| formula | space group | functional | result |
|---|---|---|---|
| In2N4ScY | P-42m, No. 111 | rSCAN | unit cell volume 126.5 Å³; number of atoms in the cell 8; volume per atom 15.81 Å³ |
| W2CuAl2 | I4/mmm | r2SCAN | unit cell volume (Z = 2) 146.9 Å³ |
| Am3LaN4 | Cmmm, No. 65 | r2SCAN | unit cell volume (Z = 2) 260.5 Å³ |
| Al5GaGeMn3 | Cmcm, No. 63 | r2SCAN | unit cell volume 596.4 Å³; number of atoms in the cell 40; volume per atom 14.91 Å³ |
| NbO6Sr2Zr | C2/m, No. 12 | SevenNet-0 (machine-learned potential) | unit cell volume (Z = 2) 279.3 Å³ |
| AuCuGe | Pmm2, No. 25 | r2SCAN | unit cell volume (18 atoms) 312.8 Å³ |
| silicon ditelluride | I-42d, No. 122 | r²SCAN+rVV10 | unit cell volume (Z = 4) 398.0 Å³ |
| CAS2 | P-3, No. 147 | r2SCAN | unit cell volume 166.5 Å³; number of atoms in the cell 13 |
| epsilon-tantalum nitride | P-62m, No. 189 | r2SCAN | unit cell volume 68.16 Å³; number of atoms in the cell 6; volume per atom 11.36 Å³ |
| MoO4Pt2 | C2/c, No. 15 | r2SCAN | unit cell volume (28 atoms) 346.9 Å³ |
| Pb2ZrHfO6 | P4mm | r2SCAN | unit cell volume 143.1 Å³; number of formula units Z 1; volume per atom 14.31 Å³ |
| AlGaInSb3 | P3m1, No. 156 | LDA | unit cell volume (6 atoms) 179.8 Å³; volume per atom 29.96 Å³ |